Simulation summary

## 4H-AlN, substitutional Si on the N site, site at 0 0 0.31, multiplicity 2, Wyckoff letter a
r2SCAN with HSE06 band edges results
remark: further charges may be stable
unpaired electrons (charge +3): 0.00
unpaired electrons (charge +2): 1
unpaired electrons (charge +1): 0.00
unpaired electrons (charge 0): 1
unpaired electrons (charge -1): 0.00

## monoclinic Al2Se3 (No. 9), substitutional As on the Se site, site at 0.36 0.41 0.12, multiplicity 4, Wyckoff letter a
r2SCAN with HSE06 band edges results
remark: further charges may be stable
unpaired electrons (charge 0): 1
unpaired electrons (charge -1): 0.00

## orthorhombic BaTe2O6 (No. 63), substitutional N on the O site, Wyckoff position 4c at (0, 0.95, 0.25)
r2SCAN with HSE06 band edges results
unpaired electrons (charge +3): 0.00
unpaired electrons (charge +1): 0.00
unpaired electrons (charge 0): 1
unpaired electrons (charge -1): 0.00

## triclinic GaBi25O39 (No. 1), substitutional Pb on the Bi site, site at 0.25 0.07 0.58, multiplicity 1, Wyckoff letter a
r2SCAN with HSE06 band edges results
remark: further charges may be stable
unpaired electrons (charge +2): 1
unpaired electrons (charge 0): 1
unpaired electrons (charge -1): 0.00

## tetragonal VTa9O25 (No. 82), substitutional Si on the vanadium site
r2SCAN with HSE06 band edges results
remark: further charges may be stable
unpaired electrons (charge 0): 1
unpaired electrons (charge -1): 0.00

## orthorhombic ZrO2 (No. 29), substitutional Ca on the Zr site
r2SCAN with HSE06 band edges results
remark: further charges may be stable
unpaired electrons (charge 0): 0.00
unpaired electrons (charge -1): 1
unpaired electrons (charge -2): 0.00

## triclinic Sb2S3 (No. 2), Sb on the S site, Wyckoff position 2i (0.28, 0.43, 0.61)
r2SCAN+rVV10 with HSE06 band edges results
unpaired electrons (charge +3): 0.00
unpaired electrons (charge +1): 0.00
unpaired electrons (charge 0): 1
unpaired electrons (charge -1): 0.00

## monoclinic BeNa2B2O5 (No. 15), native Be interstitial
r2SCAN with HSE06 band edges results
unpaired electrons (charge +2): 0.00
unpaired electrons (charge 0): 0.00
unpaired electrons (charge -1): 1

## rhombohedral NdTlS2 (No. 166), substitutional F on the S site
r2SCAN+rVV10 with HSE06 band edges results
unpaired electrons (charge +1): 0.00
unpaired electrons (charge 0): 1

## monoclinic Sn3SrS4 (No. 6), substitutional Fe on the Sn site, site at 0.21 0 0.51, multiplicity 1, Wyckoff letter a
r2SCAN+rVV10 with HSE06 band edges results
unpaired electrons (charge 0): 4
unpaired electrons (charge -1): 3

## monoclinic Y3LuO6 (No. 5), native Y interstitial
r2SCAN with HSE06 band edges results
remark: further charges may be stable
unpaired electrons (charge +3): 0.00
unpaired electrons (charge +2): 1
unpaired electrons (charge 0): 1
unpaired electrons (charge -2): 3

## tetragonal AuAgF4 (No. 140), native F interstitial
r2SCAN with HSE06 band edges results
unpaired electrons (charge 0): 1
unpaired electrons (charge -1): 0.00